Simulation summary

| crystal | space group | case | functional | remark | result |
|---|---|---|---|---|---|
| Bi2TeI | R-3m | holes | HSE06 + spin-orbit coupling | - | Seebeck coefficient at 900 K (doping 1e+18 per cm³) 11 μV/K; Seebeck coefficient at 900 K (doping 1e+19 per cm³) 12 μV/K; Seebeck coefficient at 900 K (doping 1e+20 per cm³) 25 μV/K; Seebeck coefficient at 900 K (doping 1e+21 per cm³) 33 μV/K |
| Zr10AlSnSb4 | I422 | - | DFT (r2SCAN) | - | elastic constant (C11) 223 GPa; elastic constant (C12) 92.1 GPa; elastic constant (C13) 61.3 GPa; elastic constant (C33) 189 GPa; elastic constant (C44) 41.6 GPa; elastic constant (C66) 80.1 GPa |
| La₂ZrO₅ | Pnma | hole-type charge carriers | r2SCAN + spin-orbit coupling | - | highest power factor over relaxation time (300 K) 9.5 ×10¹⁰ W/(m K² s) |
| CsLuZnTeSe2 | Cmcm | - | r2SCAN+rVV10 | - | calculated least direct gap with spin-orbit coupling 2.13 eV |
| Rb₃TlAc₂O₆ | C2/m | - | r2SCAN shifted to the HSE06 gap | - | refractive index at 589 nm (perpendicular to the ab plane) 1.95; refractive index at 589 nm (along a) 2.06; refractive index at 589 nm (along b) 2.06 |
| MgMn₃SeSTe₂ | Pm | - | MACE-MPA-0 (machine-learned potential) | not the ground state | bulk modulus 44 GPa |
| ordered NbW₀.₅Mo₀.₅ | P4mm | - | DFT (LDA) | - | volume 16.0 Å³ per atom |
| RbScO₂ | P6₃/mmc | - | r2SCAN+rVV10 | - | density 4.67 g/cm³; energy above competing phases -48 meV/atom; cohesive energy 5.69 eV/atom |
| Rb₃Ca(AsO₄)₂ | C2/m | - | r2SCAN shifted to the HSE06 gap | - | refractive index at long wavelengths 1.75; electronic permittivity 3.08; refractive index at 589 nm 1.91; birefringence at long wavelengths 0.314; birefringence at 589 nm 0.653; onset of direct absorption at 1 per μm 2.57 eV |
| Ag3CuF7 | Cm | - | DFT (r2SCAN) | - | net moment 0.27 μB per atom |
| Pd₂Au₆Al | C2/m | - | DFT (r2SCAN) | - | resistivity times mean free path along worst axis 12.1 ×10⁻¹⁶ Ω m² |
| Sr₂PbSnO₆ | P2₁/c | pressurized to 12 GPa | hybrid DFT (HSE06) | - | lowest optical phonon at the zone centre (negative if imaginary) 90.00 cm⁻¹ |
| SrNiMnZn | R3m | - | MACE-MPA-0 (machine-learned potential) | - | lowest optical phonon at the zone centre (negative if imaginary) 62.06 cm⁻¹ |
| La₂Zn₂Si₃ | Cmcm | - | DFT (r2SCAN) | - | reflectance (450 nm) 48 %; reflectance (550 nm) 52 %; reflectance (633 nm) 55 %; reflectance (650 nm) 56 % |
| CsCaH₂F | P4/mmm | - | DFT (r2SCAN) | - | mean electron mass 0.48 electron masses |
| Mn₂C | I4/mcm | constrained to the Mn₂B lattice | PET-OMat-S (machine-learned potential) | - | lowest optical phonon at the zone centre (negative if imaginary) -138.6 cm⁻¹ |
| BaCa₂Au₂ | Cmc2₁ | - | DFT (r2SCAN) | - | states at the Fermi level 0.64 per eV per atom |
| HfTi2Rh3 | P4/mmm | - | DFT (r2SCAN) | - | quadrupole coupling size (Ti) 5.57 MHz; highest NQR line (Ti) 1.19 MHz |
| NbO₂I | Pnma | - | r2SCAN + spin-orbit coupling | The undoped crystal's own electrons and holes change the coefficient by 10 μV/K or more up to 10¹⁸ per cm³ at 900 K, and the second set's often at heavier doping and lower temperature too. Those values hang on the gap, and on giving electrons and holes the same relaxation time. r2SCAN usually makes a gap too narrow. HSE06 gives these bands a gap of 1.67 eV | undoped Seebeck coefficient with scattering by density of states (600 K) -472 μV/K; undoped Seebeck coefficient with scattering by density of states (900 K) -233 μV/K |
| ordered Hf₀.₅Ti₀.₅V₂ | F-43m | - | DFT (r2SCAN) | - | field gradient Vzz (Hf) -5.49 ×10²¹ V/m²; field gradient's asymmetry (Hf) 0.00; quadrupole coupling size (Hf) 448 MHz; highest NQR line (Hf) 95.9 MHz; field gradient Vzz (Ti) 0.00 ×10²¹ V/m²; field gradient Vzz (V) -1.25 ×10²¹ V/m² |
| CoGe (cobalt monogermanide) | P6/mmm | - | DFT (r2SCAN) | - | bulk modulus 178 GPa |
| Zr₂VAlN | P4/mmm | - | DFT (r2SCAN) | - | mean Bader basin volume (Zr) 15.6 Å³; mean Bader basin volume (V) 14.1 Å³; mean Bader basin volume (Al) 22.5 Å³; mean Bader basin volume (N) 11.3 Å³ |
| Rb₄PdO₂ | R-3m | - | r2SCAN+rVV10 | - | volume 23.9 Å³ per atom |
| Cu₂GaSe₃ | Cc | - | DFT (r2SCAN) | - | resistivity times mean free path along worst axis 34.4 ×10⁻¹⁶ Ω m² |